At the DFT-r2SCAN level, LaPtGe2Si (space group I4mm) (at the lattice parameters of LaNiGe2Si) shows a phonon-induced electrical resistivity parallel to the basal plane at 300 K of 13.56 μΩ-cm, a c-axis resistivity due to electron-phonon scattering at 300 K of 38.53 μΩ-cm, a dimensionless electron–phonon coupling λel-ph of 0.351 and an electronic MFP λe (T = 300 K) of 11.06 nm. According to DFT-r2SCAN, AlZr4InC2 (space group P-6m2) has a phonon-induced electrical resistivity parallel to the basal plane at 300 K of 13.85 μΩ-cm, a c-axis resistivity due to electron-phonon scattering at 300 K of 84.05 μΩ-cm, a dimensionless electron–phonon coupling λel-ph of 0.234 and an electronic MFP λe (T = 300 K) of 10.90 nm. At the DFT-PBEsol level, LaNiCuSi2 (space group I-4m2) shows a phonon-induced electrical resistivity parallel to the basal plane at 300 K of 16.36 μΩ-cm, a c-axis resistivity due to electron-phonon scattering at 300 K of 10.28 μΩ-cm, a dimensionless electron–phonon coupling λel-ph of 0.304 and an electronic MFP λe (T = 300 K) of 9.374 nm. According to DFT-r2SCAN, TiTa2Sb (space group P42/mmc) (at the lattice parameters of TiV2Sb) has a phonon-induced electrical resistivity parallel to the basal plane at 300 K of 70.61 μΩ-cm, a c-axis resistivity due to electron-phonon scattering at 300 K of 48.38 μΩ-cm, a dimensionless electron–phonon coupling λel-ph of 0.783 and an electronic MFP λe (T = 300 K) of 2.190 nm. According to DFT-PBEsol, AuInTe2 (space group R3m) (remark: doubtful) has a phonon-induced electrical resistivity parallel to the basal plane at 300 K of 101.5 μΩ-cm, a c-axis resistivity due to electron-phonon scattering at 300 K of 151.3 μΩ-cm, a dimensionless electron–phonon coupling λel-ph of 0.349 and an electronic MFP λe (T = 300 K) of 6.138 nm. At the DFT-r2SCAN level, V4InSiC2 (space group P-6m2) shows a phonon-induced electrical resistivity parallel to the basal plane at 300 K of 25.57 μΩ-cm, a c-axis resistivity due to electron-phonon scattering at 300 K of 92.24 μΩ-cm, a dimensionless electron–phonon coupling λel-ph of 0.332 and an electronic MFP λe (T = 300 K) of 5.237 nm. According to DFT-r2SCAN, Mg3AuGa3Ge2 (space group P-62m) has a phonon-induced electrical resistivity parallel to the basal plane at 300 K of 26.36 μΩ-cm, a c-axis resistivity due to electron-phonon scattering at 300 K of 20.82 μΩ-cm, a dimensionless electron–phonon coupling λel-ph of 0.524 and an electronic MFP λe (T = 300 K) of 8.671 nm. According to DFT-r2SCAN, BaCu2GaS4 (space group I-42m) (remark: doubtful) has a phonon-induced electrical resistivity parallel to the basal plane at 300 K of 115.8 μΩ-cm, a c-axis resistivity due to electron-phonon scattering at 300 K of 289.0 μΩ-cm, a dimensionless electron–phonon coupling λel-ph of 0.611 and an electronic MFP λe (T = 300 K) of 2.664 nm.